First-principles data

At the r2SCAN level, vanadium chromium gallium germanide (VCr₄GaGe₂) (#140) shows a volume of the conventional unit cell of 459.8 Å³ and a number of formula units Z of 4.
According to r2SCAN, lead ruthenium tin oxide (PbRu₂SnO₆) (#123) (remark: doubtful) has a unit-cell volume (Z = 1) of 123.4 Å³.
At the HSE06 level, Cd9InSb2 (P-3m1) shows a unit-cell volume of 290.9 Å³ and a number of atoms in the cell of 12.
According to r2SCAN, SrAuSn₃ intermetallic (#107) has a cell volume V (10 atoms) of 278.4 Å³.
At the HSE06 level, BiMoN3 (Cmcm) shows a unit cell volume (20 atoms) of 289.7 Å³ and a volume per atom of 14.49 Å³.
According to PBEsol, lithium yttrium lutetium sulfide (Li₂YLuS₄) (#119) has a unit cell volume of 309.1 Å³, a number of atoms in the cell of 16 and a volume per atom of 19.32 Å³.
At the PET-OMat-S (machine-learned potential) level, mercury lead selenide (HgPbSe₂) (#115) shows a unit cell volume of 142.8 Å³ and a number of atoms in the cell of 4.
According to r2SCAN, Ba₃SrGe₂Se₈ (#6) has a cell volume (14 atoms) of 433.7 Å³.